DFT results

Task: estimate the PBEsol result for MgScIrSi (space group F$\bar{4}$3m).
Answer: E$_{form}$ -0.62 eV atom⁻¹

Task: estimate the r2SCAN result for TaGa$_2$ (space group Cmcm).
Answer: E$_{form}$ -0.23 eV atom⁻¹